DFT results

1. CuCN$_{2}$ (Cmcm): r²SCAN volume of the unit cell (16 atoms) 175.4 Å³
2. GaAl$_{3}$O$_{6}$ (Pna2$_{1}$): r²SCAN volume of the unit cell 368.4 Å³, number of formula units Z 4